Computed values

Compound	Space group	System	Method	Remark	Electron band mass [m0]
NaErMgCl6	P-31c	-	r2SCAN+rVV10	-	2.50
C12H8Cl2MnN4	P2_1/c, #14	-	r2SCAN+rVV10	-	4.90
K3Pu(PO4)2	P2_1/m, #11	-	DFT (r2SCAN)	-	23.00
Bi3AlTe6	Cmc21	-	r2SCAN+rVV10	-	0.26
BaCuHgF6	C2, #5	-	DFT (r2SCAN)	-	16.00
trirutile Al2TeO6	-	-	DFT (r2SCAN)	-	0.48
CsPbBiF6	P312, #149	-	DFT (r2SCAN)	-	0.80
Pb2SBr2	R-3m, #166	-	r2SCAN+rVV10	-	0.31
Tl2HgPaBr6	P1	-	r2SCAN+rVV10	-	11.00
HfTiMo2O10	P-1, #2	+2.4% uniaxial strain along [001], other dimensions held	hybrid DFT (HSE06)	-	0.96
SrHOBr	P6_3mc, #186	on the lattice of SrHOCl	DFT (PBEsol)	-	0.34
GaPO2S2	C2, #5	-	DFT (r2SCAN)	-	0.72
Al2S2Te	I4_1md, #109	-	hybrid DFT (HSE06)	-	0.50
RbNa2CrO4	I-42m, #121	-	r2SCAN+U	-	5.10
LiRhP4O12	C2/c, #15	-	DFT (r2SCAN)	-	1.20
CaCdZn2S4	Amm2, #38	-	r2SCAN+D3(BJ)-ATM	-	0.20
RbWBr6	C2/c, #15	-	r2SCAN+U+rVV10	-	2.80
BaSn2I6	R-3m, #166	-	DFT (r2SCAN)	-	0.39
TlEuI3	Cmcm, #63	-	r2SCAN+rVV10	-	0.52
Ag2InF5	Cmcm, #63	-1% biaxial strain in the (010) plane	DFT (PBEsol)	-	0.48
In3GaTeSe3	Pm, #6	freestanding sheet, 2 layers	r2SCAN+D3(BJ)	-	0.16
SrMg5Te6	C2/m, #12	-	DFT (r2SCAN)	-	0.30
MgCd2Te3	C2	+3% shear strain between [100] and [010]	DFT (r2SCAN)	-	0.11
C10H15N3S8	P1, #1	-	v2-sregTM	doubtful	3.19